[r²SCAN] hexagonal Zr4ZnC2Bi [P-6m2]: volume of the unit cell (8 atoms) = 143.4 Å³
[r²SCAN] trigonal potassium niobium vanadium oxide (K6Nb5V5O28) [P31m]: volume of the unit cell = 653.8 Å³, number of formula units Z = 1
[PBEsol] AlGa3N2PAs [Cm]: volume of the unit cell = 251.1 Å³, number of atoms in the cell = 16
[optB86b-vdW] tetragonal intermetallic AgCuBi [I4mm]: volume of the unit cell (6 atoms) = 119.1 Å³, volume per atom = 19.86 Å³
[PBE+D3(BJ)] tetragonal CoSe (cobalt monoselenide) [P4/nmm]: volume of the unit cell (Z = 2) = 67.59 Å³, volume per atom = 16.90 Å³
[r2SCAN+D3(BJ)] trigonal Zr2VS2Se4 [P3m1]: volume of the unit cell (Z = 1) = 206.0 Å³, volume per atom = 22.89 Å³
[SevenNet-0 (machine-learned potential)] monoclinic Al2In2BP5 [Cm]: volume of the unit cell (Z = 2) = 410.4 Å³
[r2SCAN+U] triclinic V6O11F [P1]: volume of the unit cell (18 atoms) = 181.3 Å³